{"formula": "cristobalite-type germanium(IV) oxide", "sg": "P4_12_12", "xc": "PET-OMAD-S (machine-learned potential)", "unit cell volume [Å³]": 177.9, "number of formula units Z": 4}